## cubic Y2O3 (Ia-3), Zn on Y's site
PBE0 results
ε(−1/0) − E$_v$: 1.46 eV

## orthorhombic CaPtGe (Imm2), under 4.5 GPa
optPBE-vdW results
calculated energy band gap: 0.00 eV

## Zr2CoGa3, (10-10) film, about 9 Å thick (on the ordered crystal's own axes), with Al for the outermost Ga
PBEsol results
average nearest-neighbour interatomic distance: 2.632 Å
distance between the outermost atomic planes: 7.729 Å
distance from a substituted site to the nearest host atom in the film: 2.567 Å

## RbAuO (I4/mmm), at 300 K
r²SCAN results
cubic anharmonic force as a percentage of the harmonic force at classical thermal displacements: 23
four-phonon scattering as a percentage of all scattering of heat-carrying phonons: 10
Wigner coherence term as a percentage of total κ$_L$: 7

## monoclinic PtMoO$_4$ (P2/c), with the lattice vectors of NiMoO$_4$
PBEsol+DMFT results
long-time d-shell moment in the paramagnet (maximum over sites): 0.164 μ_B
max. d-shell μ$_{inst}$: 1.631 μ_B
quasiparticle mass enhancement: 1.148

## HfZrO4 (Pc), Al on Hf's site next to Ti on Hf's site, an ordered alloy
r²SCAN results
remark: Al_Hf–Ti_Hf(+1) can rearrange into a lower defect; Al_Hf–Ti_Hf can rearrange into a lower defect; the host may rearrange around Al_Hf–Ti_Hf(+1)
ε(0/+1) − E$_v$: 0.01 eV

## trigonal Y$_2$H$_2$S (P$\bar{3}$m1)
r²SCAN results
unscreened Drude plasma energy: 3.55 eV
minimum principal-axis bare plasma energy ħω_p,min: 3.28 eV
first (lowest) plasmon energy: 14.22 eV
opaque-surface solar absorptance α$_{sol}$: 55 %
luminous transmittance of a 10 nm thick film: 45 %
spectral width of the indefinite-permittivity range: 0.00 eV

## Ti2Ge3Si (Pmma)
r²SCAN results
(1/ρ)(dρ/dT) at 300 K: 0.40 % per K
ρ(77 K): 2.2 μΩ·cm
8 nm wire resistivity at 300 K along the best of three axes: 36 μΩ·cm
current-weighted MFP at 300 K: 12 nm
Drude momentum relaxation time at 300 K: 24 fs
electronic thermal conductivity from the Wiedemann–Franz law at 300 K: 31 W/m-K